Calculated properties

Q: What does DFT (r2SCAN) give for Sr1 Zn2 (space group Imma)?
A: The intraband plasma frequency Ωp is 3.7 eV, the RMS Fermi speed is 0.50 ×10⁶ m/s, the total density of states at EF (spin up + spin down) is 0.50 per eV per atom, the electron–phonon coupling constant λ is 0.51, the transport electron-phonon coupling constant is 0.55 and the λtr-weighted median phonon energy is 10 meV.

Task: estimate the r2SCAN+rVV10 with HSE06 band edges result for BN on GaSe.
Answer: conduction band offset Ec(top layer) − Ec(bottom layer) 2.30 eV

Q: What does r2SCAN+U give for Mg1 O10 Ti5 (space group P21)?
A: The maximum atomic magnetic moment μ_max is 0.63 μ_B and the magnetization is 0.00 T.

Q: What does HSE06 with spin–orbit coupling give for p-type carriers in F2 H4 N2 Sn1 (space group C2/m)?
A: The maximum PF/τ at room temperature is 33 ×10¹⁰ W/(m K² s), the maximum PF/τ at 600 K is 55 ×10¹⁰ W/(m K² s) and the maximum PF/τ at 900 K is 67 ×10¹⁰ W/(m K² s).